Simulation summary

Compound & Symmetry & Method & Result \\
\hline
1T-tin diselenide & - & PBE+D3(BJ) & volume of the conventional unit cell 76.79 Å³; number of atoms in the cell 3 \\
BaH$_2$SeI$_2$ & Pnma & DFT-r2SCAN & unit cell volume (Z = 4) 723.4 Å³ \\